Formula & Symmetry & System & Functional & Remark & Result \\
\hline
tetragonal AgInS$_{2}$(103)/tetragonal CuInSe$_{2}$(103) heterojunction, lattice match 3 & - & - & r²SCAN+rVV10 with HSE06 band edges & not checked against measurements & valence band offset (AgInS$_{2}$ relative to CuInSe$_{2}$) -0.57 eV; conduction band offset (AgInS$_{2}$ relative to CuInSe$_{2}$) 0.14 eV \\
Na$_{3}$B$_{20}$ & No. 65 & - & r2SCAN & - & Na RMS displacement per axis at 0 K 0.070 angstrom; B RMS displacement per axis at 0 K 0.054 angstrom \\
NaTl$_{3}$Nb$_{4}$O$_{9}$(PO$_{4}$)$_{2}$ & No. 40 & - & r2SCAN & - & heat of formation -2.5 eV/atom \\
Ba$_{2}$HfTiO$_{6}$ & No. 99 & nitrogen incorporated on the oxygen sublattice, 1b (0.5, 0.5, 0.96) & r²SCAN with HSE06 band edges & further charges may be stable & unpaired-spin count for q = +3 2; unpaired-spin count for q = +2 1; unpaired-spin count for q = 0 1; unpaired-spin count for q = -1 0.00 \\
NbW$_{3}$Mo$_{6}$ & No. 38 & - & PBEsol & doubtful: it relaxed to a cell whose proportions differ from the given one's by over 8% & cell volume per atom 16 Å³/atom \\
CuSb$_{2}$F$_{8}$ & No. 12 & - & r²SCAN+rVV10 & - & hole effective mass at 24° from [101] 3.2 m_0; hole effective mass along the b axis 5.5 m_0; hole effective mass at 14° from [10$\bar{1}$] 41 m_0 \\
La$_{2}$Pd$_{6}$BSb & No. 166 & - & r2SCAN & - & imaginary part of the interband dielectric function at 3 eV 10; imaginary part of the interband dielectric function at 5 eV 8.5 \\
La$_{2}$HfN$_{2}$S$_{2}$ & No. 139 & - & r2SCAN & - & Fröhlich coupling constant α for electrons 1.48; polaron binding energy E$_{pol}$ (electron) 71 meV; polaron-renormalized electron effective mass 0.64 m_0; Fröhlich polaron coupling constant for holes 1.49; hole-polaron binding energy E$_{b}$ 70 meV; hole polaron effective mass 0.61 m_0 \\